Computed values

Within r2SCAN+rVV10, strontium titanate (110) on top of BiAlO3 (11-20) is found to have a shortest distance across the interface of 1.90 Å.

Within r2SCAN+rVV10, niobium arsenide (001) on top of pentamolybdenum trisilicide (100) is found to have a shortest distance across the interface of 2.53 Å.

Within r2SCAN+rVV10, indium (001) on top of lutetium oxide (100) is found to have a shortest distance across the interface of 2.16 Å and an interface dipole barrier of 2.28 eV.

Within r2SCAN+rVV10, YCu5 (10-10) on top of cesium sulfide (101) is found to have a shortest distance across the interface of 2.22 Å and an interface dipole barrier of 3.05 eV.

Within r2SCAN+rVV10, P42/mnm TaO2(100) on I41/a CaZnF4(112) is found to have a shortest distance across the interface of 1.86 Å and an interface dipole barrier of 0.947 eV.

cuprous oxide (110) on top of lead selenide (110) was studied in r2SCAN+rVV10, where its shortest distance across the interface equals 2.24 Å.

nickel monoboride (010) on top of tetragonal hafnium oxide (001) was studied in r2SCAN+rVV10, where its shortest distance across the interface equals 1.98 Å and its interface dipole barrier equals 0.37 eV.

Within r2SCAN+rVV10, Y2BiO2 (103) on top of LaCuO2 (01-12) is found to have a shortest distance across the interface of 2.19 Å and an interface dipole barrier of 0.43 eV.

gold (100) on top of lithium antimonide (100) was studied in r2SCAN+rVV10, where its shortest distance across the interface equals 2.60 Å and its interface dipole barrier equals 2.93 eV.

Within r2SCAN+rVV10, titanium disilicide (010) (Cmcm) on top of antimony telluride (0001) is found to have a shortest distance across the interface of 2.70 Å and an interface dipole barrier of -0.638 eV.

Within r2SCAN+rVV10, bismuth phosphate (10-10) on top of tetragonal zirconia (101) is found to have a shortest distance across the interface of 2.03 Å.

Within r2SCAN+rVV10, VRh3 (111) on top of SrGeTeO6 (11-20) is found to have a shortest distance across the interface of 1.79 Å and an interface dipole barrier of 0.197 eV.

Cr3C (010) on top of strontium cyanamide (11-20) was studied in r2SCAN+rVV10, where its shortest distance across the interface equals 1.92 Å and its interface dipole barrier equals 2.63 eV.

tetragonal barium titanate (100) on top of Cu2CdGeTe4 (001) was studied in r2SCAN+rVV10, where its shortest distance across the interface equals 1.92 Å.

Within r2SCAN+rVV10, gold (111) on top of Li2PdO2 (011) is found to have a shortest distance across the interface of 2.61 Å and an interface dipole barrier of 1.92 eV.

Within r2SCAN+rVV10, P63mc MoN(10-10) on Pm-3m SrTiO3(100) is found to have a shortest distance across the interface of 1.98 Å.

niobium (110) on top of niobium arsenide (001) was studied in r2SCAN+rVV10, where its shortest distance across the interface equals 2.54 Å.

Within r2SCAN+rVV10, PrCd (111) on top of MgB9N (0001) is found to have a shortest distance across the interface of 2.57 Å and an interface dipole barrier of -1.22 eV.

Within r2SCAN+rVV10, Pm-3m FeNi3(100) on Pnma Sr3GeO(010) is found to have a shortest distance across the interface of 1.89 Å and an interface dipole barrier of 2.23 eV.

Within r2SCAN+rVV10, Ta5N6 (10-10) on top of Ca3VN3 (100) is found to have a shortest distance across the interface of 2.10 Å and an interface dipole barrier of 2.01 eV.

Within r2SCAN+rVV10, Im-3m Ta(100) on P21/c GeS2(001) is found to have a shortest distance across the interface of 2.44 Å and an interface dipole barrier of -1.76 eV.

Within r2SCAN+rVV10, tantalum nitride (11-20) (P-6m2) on top of ScAl3N4 (010) [wurtzite (11-20)] is found to have a shortest distance across the interface of 1.94 Å and an interface dipole barrier of 1.46 eV.

Sr3SnO (111) on top of CaMg2Sb2 (0001) was studied in r2SCAN+rVV10, where its shortest distance across the interface equals 1.92 Å and its interface dipole barrier equals 0.60 eV.

Within r2SCAN+rVV10, Pbam Ru5Si3(010) on Pnna BiNbO4(100) is found to have a shortest distance across the interface of 1.66 Å and an interface dipole barrier of 0.58 eV.

titanium nitride (100) on top of actinium oxybromide (001) was studied in r2SCAN+rVV10, where its shortest distance across the interface equals 2.92 Å and its interface dipole barrier equals 0.138 eV.

Within r2SCAN+rVV10, platinum silicide (101) on top of InGaSb2 (100) [zincblende (110)] is found to have a shortest distance across the interface of 2.42 Å and an interface dipole barrier of 0.80 eV.

Within r2SCAN+rVV10, Ti6Ge5 (010) on top of strontium manganite (110) is found to have a shortest distance across the interface of 1.77 Å.

Within r2SCAN+rVV10, ZrPtGe (100) on top of Sr3Ti2O7 (001) is found to have a shortest distance across the interface of 2.02 Å and an interface dipole barrier of 2.36 eV.

Within r2SCAN+rVV10, Ba2Nb5O9 (001) on top of indium monoselenide (0001) (P-6m2) is found to have a shortest distance across the interface of 3.11 Å and an interface dipole barrier of -2.25 eV.

FeCo (110) on top of orthorhombic strontium zirconate (001) was studied in r2SCAN+rVV10, where its shortest distance across the interface equals 2.08 Å and its interface dipole barrier equals 2.28 eV.

Pd4Se (001) on top of antimony triiodide (0001) was studied in r2SCAN+rVV10, where its shortest distance across the interface equals 2.56 Å and its interface dipole barrier equals -0.03 eV.

Within r2SCAN+rVV10, ruthenium aluminide (110) on top of Te4O9 (0001), fit 2 is found to have a shortest distance across the interface of 1.72 Å and an interface dipole barrier of 0.188 eV.